Computed values

Calculations on tetragonal ScGaAl2N4 in #99 (at 2 GPa) with r²SCAN yield a softest optical mode frequency at q = 0 (negative if unstable) of 155.9 1/cm, an isotropic average of the lattice thermal conductivity tensor at 300 K of 8.145 W/m-K, a lattice thermal conductivity perpendicular to the c axis at 300 K of 8.798 W/m-K, a lattice thermal conductivity κ_L along c at 300 K of 6.840 W/m-K and a directionally averaged lattice thermal conductivity at 300 K without isotope scattering of 8.158 W/m-K. With r²SCAN, we obtain for orthorhombic silica (SiO2) in #40 a formation enthalpy of -3.05 eV atom⁻¹. When SiO2 (alpha, P3121) is measured, the formation enthalpy is -3.1471 eV/atom (298 K). With r2SCAN+U, we obtain for monoclinic iron phosphate (FePO4) in #14 a calculated direct band gap of 3.24 eV. Calculations on SnMo3Se3Te5 in P3m1 with rev-vdW-DF2 yield a formation enthalpy of -0.30 eV atom⁻¹. Calculations on monoclinic Ca2ScNbO6 in #12 with r²SCAN yield a modulus of rigidity (G) of 92.0 GPa, an elastic modulus (E) of 233 GPa, a Poisson coefficient of 0.27, a mass density of 4.23 g/cm³, a bulk modulus B of 167 GPa and a Ranganathan–Ostoja-Starzewski anisotropy index of 0.10. With r²SCAN, we obtain for the (10-10) surface of Nb2CS MAX phase in P63/mmc (ending in S (out of Nb2S) over 2 Nb (out of Nb2S) and 2 C) a direction-averaged surface stress (tensile positive) of 2.3 N/m. With r²SCAN, we obtain for orthorhombic Sr2Cu2In in #71 an imaginary part of the interband dielectric function at 3 eV of 5.1 and an imaginary part of the interband dielectric function at 5 eV of 5.0. Calculations on monoclinic Ba2AgAuO4 in #12 with OFR2 yield a hole conductivity effective mass (directional harmonic mean) of 1.357 mₑ. Calculations on rhombohedral NaCa2GaCl6 in #146 with r2SCAN+rVV10 shifted to the HSE06 gap yield a direct absorption onset at α = 1 μm⁻¹ of 4.88 eV, a calculated offset of the absorption onset above the band gap of 0.01 eV, a direct absorption onset at α = 10 μm⁻¹ of 5.27 eV, an optical absorption coefficient for vertical transitions at a wavelength of 589 nm of 0.00 per μm and an ideal solar conversion efficiency of a 0.5 micron thick PV cell without phonon-assisted absorption of 0.0 %. Calculations on monoclinic HfTa2W8 in #12 (+1.5% uniaxial strain along [001]) with GGA-PBEsol yield an average volume per atom of 16.4 Å³ per atom. With r2SCAN with HSE06 band edges, we obtain for the hydrogen interstitial in triclinic Y3CuO6 in #2 a number of unpaired electrons in the +1 charge state of 0.00 and a number of unpaired electrons in the 0 charge state of 1. Calculations on trigonal La3P2S in #164 with HSE yield a softest optical mode frequency at q = 0 (negative if unstable) of 81.50 1/cm.